Simulation summary

formula & space group & case & functional & result & experiment \\
\hline
CsGaO$_2$ & I$\bar{4}$2d, no. 122 & - & r2SCAN & volume 17.8 A^3/atom & - \\
Sr$_2$CuFeO$_6$ & Fm$\bar{3}$m, no. 225 & - & r2SCAN+U & largest local moment 3.15 μB; magnetization 0.00 T; absolute value of the spin polarization at E$_F$ 0.0 %; E(lowest non-FM order) − E(FM) -30 meV per magnetic atom & - \\
wurtzite SiC & - & under 4 GPa & PBEsol & bulk modulus K 238 GPa & SiC (phase not stated) at ambient pressure: bulk modulus 234 GPa \\
LiBa$_2$Bi$_3$ & P2$_1$/m, no. 11 & - & r2SCAN+rVV10 & calculated density 6.78 g cm⁻³; E$_{coh}$ 3.13 eV atom⁻¹; density of states at the Fermi level 0.453 per eV per atom & - \\
CuAl2-type Zr$_2$Ni & - & H interstitial & r2SCAN & interstitial hydrogen binding energy 0.73 eV; volume occupied by a single inserted H atom 2.9 Å^3; Δμ$_{tot}$ of the cell upon incorporation of a single H atom 0.00 μB & - \\
NiSi$_3$P$_4$ & I$\bar{4}$2m, no. 121 & (001) biaxial strain, ε = -1.5% & PBEsol & ε$_⊥$ (normal to the (001) plane) 1.443 % & - \\
KHg(CN)$_2$I & Cmcm, no. 63 & - & r2SCAN+rVV10 & magnetization M 0.00 μB per atom & - \\
Ge2Al2S5 & P-3m1 & sheet, 1 layer & rev-vdW-DF2 & cleavage energy 0.29 J/m^2 & - \\
Th2OsTe & R-3m & - & PBE & calculated density 11.07 g cm⁻³; energy above the lowest-energy combination of other phases -147 meV per atom; E$_{coh}$ 6.68 eV atom⁻¹; density of states at the Fermi level 0.33 per eV per atom & - \\
NaSb(BO$_3$)$_2$ & R$\bar{3}$, no. 148 & - & r2SCAN & volume 10.7 A^3/atom & - \\
Pb$_3$ScF$_9$ & R$\bar{3}$, no. 148 & - & r2SCAN+rVV10 & volume 15.3 A^3/atom & - \\
ordered Mg$_{0.5}$Hg$_{0.5}$Se$_{0.5}$Te$_{0.5}$ & Pmm2, no. 25 & - & GW (G0W0@PBE) & theoretical E$_{gap}$ 1.05 eV & - \\
Tl$_3$VO$_4$ & Imm2, no. 44 & - & r2SCAN & calculated density 7.68 g cm⁻³; E$_{coh}$ 4.46 eV atom⁻¹ & - \\
AlBN$_2$ & P3m1, no. 156 & -2.25% [1$\bar{1}$00] uniaxial strain & PBE+D4 & directional harmonic mean hole mass ⟨1/m$_h$*⟩⁻¹ 0.851 m_e; strain energy 4.889 meV per atom; σ$_{uniaxial}$ (tensile > 0) -8.679 GPa & - \\
Sc$_2$IrGe$_2$ & C2/m, no. 12 & - & r2SCAN & formation energy -0.95 eV atom⁻¹ & - \\
AlCr(BO$_3$)$_2$ & R$\bar{3}$, no. 148 & - & r2SCAN+U & calculated density 3.94 g cm⁻³; energy above the lowest-energy combination of other phases 0 meV per atom & - \\